Zn₂Mg₃O₅ (space group #12), +1.5% (010) biaxial strain, out-of-plane dimension fixed; DFT (r2SCAN); theoretical Eg: 3.09 eV
MnKAsCl₆ (space group #149); r2SCAN+U+rVV10; Mn quadrupolar coupling magnitude: 1.89 MHz; highest pure quadrupole resonance frequency of manganese: 0.567 MHz; Vzz at the As nucleus: -0.027 ×10²¹ V/m²; EFG asymmetry parameter η at the As site: 0.45; As quadrupolar coupling magnitude: 0.199 MHz; highest pure quadrupole resonance frequency of arsenic: 0.103 MHz
In₅PAs₂Sb₂ (space group #44), [100], [001] shear strain component = +3.6%; DFT (r2SCAN); avg. NN distance rNN: 2.646 Å; shortest bond length from In to its first coordination sphere: 2.573 Å; maximum first-shell In–neighbour separation r_max: 2.829 Å
Pd₅Nb₄ (space group #139), neutral V(Pd) center (next to 4 Nb and 8 Pd), 27-atom supercell; hybrid DFT (HSE06); near-Fermi-level density of states (DOS, window half-width ≈ 0.4 eV): 0.585 states/eV per atom
Ba₄Te₃F₂ (space group #12); r2SCAN+rVV10; number of 2p electrons per fluorine atom in filled states: 5.7; mean energy of the filled fluorine 2p states measured from the valence band edge: -4.90 eV
Mg₄BC (space group #164), P3̄m1 site ordering, fraction of unlike pairs = 100%; DFT (r2SCAN); density: 2.265 g/cm³; avg. NN distance rNN: 2.392 Å; a-axis length: 2.946 Å; c: 23.42 Å
wurtzite beryllium oxide, Na interstitial migration, charge state +1; DFT (r2SCAN); migration barrier in the (0 0 1) plane: 0.63 eV; upper bound on the 3D migration barrier: 1.58 eV
AlVTi (space group #194); DFT (r2SCAN); Néel transition temperature: 1190 K; mean-field critical temperature: 1600 K; paramagnetic Curie temperature θp: -323 K; largest spin-wave velocity: 140 km/s; lowest magnon velocity: 83 km/s
AuV₈ (space group #139), under biaxial strain of -1% in the (001) plane; DFT (PBEsol); theoretical Eg: 0.00 eV
indium monosulfide (space group #194), absolute temperature 600 K; r2SCAN+rVV10; median heat-carrier MFP: 35 nm; v_median of heat-carrying phonons: 1.9 km/s; median lifetime of heat-carrying phonons: 17 ps
In₂Cu₄TiMg (space group #123); DFT (r2SCAN); Ti quadrupolar coupling magnitude: 6.30 MHz; highest pure quadrupole resonance frequency of titanium: 1.35 MHz; Vzz at the Cu nucleus: -1.03 ×10²¹ V/m²; EFG asymmetry parameter η at the Cu site: 0.25; Cu quadrupolar coupling magnitude: 5.47 MHz; highest pure quadrupole resonance frequency of copper: 2.76 MHz
yttrium orthoaluminate (space group #206), site: Y1; r2SCAN+U, at the ground state's structure; estimated EC − E_5d(Ce³⁺): 0.72 eV
Ag15Al4Sn (space group P4/mmm); DFT (r2SCAN); mean imaginary dielectric constant ε₂ due to interband transitions at wavelengths of 800 to 2500 nm: 24
Ce₃O₄Te (space group #123); r2SCAN+U; magnetic polarization J: 0.16 T; spin polarisation at the Fermi level: 100 %
ZrRu(100) (Pm3̄m) on zinc telluride (110) (F4̄3m); r2SCAN+rVV10; shortest interatomic distance across the interface: 2.56 Å; interface dipole: -0.83 eV
GdNa₃Br₆ (space group #14); r2SCAN+rVV10; energy above the hull (EAH): 19 meV atom⁻¹; atomization energy per atom: 3.57 eV atom⁻¹; density: 4.05 g/cm³